Simulation summary

| compound | symmetry | theory | nearest neighbours (Co–Co) [Å] | nearest neighbours (Hf–Co) [Å] | nearest neighbours (Y–Co) [Å] |
|---|---|---|---|---|---|
| rhombohedral YHf2Co9 intermetallic | R-3m, No. 166 | DFT-r2SCAN | 2.40 | 2.79 | 2.82 |